Compound; Symmetry; Theory; Result
Cr2Ni9Sn; P4/mmm; r²SCAN; Fermi-level DOS including spin-orbit effects 0.98 per eV per atom
Ag2I2Cl5; C2/m; r2SCAN+rVV10; Fermi-level DOS including spin-orbit effects 0.40 per eV per atom
Hf2ScSb; Cmcm; r²SCAN; Fermi-level DOS including spin-orbit effects 0.76 per eV per atom
NpAg3Br8; R-3m; r2SCAN+rVV10; Fermi-level DOS including spin-orbit effects 0.62 per eV per atom
half-Heusler yttrium platinum bismuth; -; r2SCAN+rVV10; Fermi-level DOS including spin-orbit effects 0.02 per eV per atom
Ba6P2TeBr3; C2/m; r2SCAN+rVV10; Fermi-level DOS including spin-orbit effects 0.26 per eV per atom
Sc2BiBa3O9; P-3m1; r²SCAN; Fermi-level DOS including spin-orbit effects 0.32 per eV per atom
Ga9Pt2Tb3; Immm; r²SCAN; Fermi-level DOS including spin-orbit effects 0.28 per eV per atom
VNb3Te8; P-6m2; r2SCAN+rVV10; Fermi-level DOS including spin-orbit effects 0.49 per eV per atom
AuNi2Sc; P4/mmm; r²SCAN; Fermi-level DOS including spin-orbit effects 0.17 per eV per atom
VSc2Tl3Se6; C2/m; r2SCAN+rVV10; Fermi-level DOS including spin-orbit effects 0.11 per eV per atom
RhSr4Sb; C2/c; r²SCAN; Fermi-level DOS including spin-orbit effects 0.38 per eV per atom
Al2IrSr; R3m; r²SCAN; Fermi-level DOS including spin-orbit effects 0.39 per eV per atom
Zn3Pt12Rh; P4/mmm; r²SCAN; "Fermi-level DOS including spin-orbit effects 0.88 per eV per atom; cohesive energy per atom with spin-orbit coupling (SOC) 4.73 eV per atom"
CdPt6Zr; P4/mmm; r²SCAN; Fermi-level DOS including spin-orbit effects 0.73 per eV per atom
Heusler SnZrCo2; Fm-3m; r²SCAN; Fermi-level DOS including spin-orbit effects 0.19 per eV per atom
LaAuZn2Al; Imm2; r²SCAN; Fermi-level DOS including spin-orbit effects 0.51 per eV per atom
CuPt2Fe2; C2/m; r²SCAN; "Fermi-level DOS including spin-orbit effects 0.49 per eV per atom; cohesive energy per atom with spin-orbit coupling (SOC) 4.89 eV per atom"
Rb2YTe3O12; R-3m; r²SCAN; Fermi-level DOS including spin-orbit effects 0.33 per eV per atom
Au2Pt5Mn; I4/mmm; r²SCAN; Fermi-level DOS including spin-orbit effects 0.69 per eV per atom
Rh2YSb2; P4/nmm; r²SCAN; Fermi-level DOS including spin-orbit effects 0.51 per eV per atom
Sr2Pt3CuSb4; P-4m2; r²SCAN; Fermi-level DOS including spin-orbit effects 0.35 per eV per atom
Hf8Si; I4/mmm; r²SCAN; "Fermi-level DOS including spin-orbit effects 0.96 per eV per atom; cohesive energy per atom with spin-orbit coupling (SOC) 5.96 eV per atom"
NbTa2Ti3C6; C2/m; r²SCAN; "Fermi-level DOS including spin-orbit effects 0.29 per eV per atom; cohesive energy per atom with spin-orbit coupling (SOC) 7.63 eV per atom"
MoNi3Pt3; P63/m; r²SCAN; Fermi-level DOS including spin-orbit effects 0.73 per eV per atom
BaMnIrAs2; I-4m2; r²SCAN; Fermi-level DOS including spin-orbit effects 0.46 per eV per atom
SnY5Se5; C2/m; r2SCAN+rVV10; Fermi-level DOS including spin-orbit effects 0.20 per eV per atom
Sn3Ni12Ta; P4/mmm; r²SCAN; Fermi-level DOS including spin-orbit effects 0.22 per eV per atom
CuIrSc2; P4/mmm; r²SCAN; "Fermi-level DOS including spin-orbit effects 0.48 per eV per atom; cohesive energy per atom with spin-orbit coupling (SOC) 5.27 eV per atom"
Mg6HgPb2; P-62m; r²SCAN; Fermi-level DOS including spin-orbit effects 0.19 per eV per atom
Y4Pt3Ga16; P4/mmm; r²SCAN; Fermi-level DOS including spin-orbit effects 0.22 per eV per atom
PtPd2Sr2; C2/c; r²SCAN; Fermi-level DOS including spin-orbit effects 0.31 per eV per atom